Calculated properties

BaSnGe₃O₉ [P6̄c2]
functional: DFT (r2SCAN)
elastic constant C11: 152 GPa
elastic constant C12: 66.7 GPa
elastic constant C13: 79.5 GPa
elastic constant C33: 186 GPa
elastic constant C44: 40.4 GPa

Ba₈In₈O₁₉ [Cm]
functional: DFT (r2SCAN)
elastic constant C11: 147 GPa
elastic constant C12: 77.7 GPa
elastic constant C13: 68.4 GPa
elastic constant C22: 131 GPa
elastic constant C23: 70.4 GPa
elastic constant C33: 156 GPa

Cu₃Fe₄V₆O₂₄ [P1]
functional: r2SCAN+U
elastic constant C45: 1.7 GPa
elastic constant C46: -6.2 GPa
elastic constant C56: 3.1 GPa

HfTaSb [I4/mmm]
functional: DFT (r2SCAN)
elastic constant C11: 158 GPa
elastic constant C12: 140 GPa
elastic constant C13: 101 GPa
elastic constant C33: 293 GPa
elastic constant C44: 33.5 GPa
elastic constant C66: 130 GPa

NbCuSi [I4/mmm]
functional: DFT (r2SCAN)
elastic constant C11: 304 GPa
elastic constant C12: 140 GPa
elastic constant C13: 134 GPa
elastic constant C33: 326 GPa
elastic constant C44: 110 GPa
elastic constant C66: 169 GPa

V₃O₅F₃ [Cc]
functional: r2SCAN+U
elastic constant C46: -14.9 GPa

C₄H₁₄N₂O₆S₂Zn [C2/c]
functional: r2SCAN+rVV10
elastic constant C46: -4.0 GPa

Ta2PtSe2S4 [C2/m]
functional: r2SCAN+rVV10
elastic constant C46: -3.1 GPa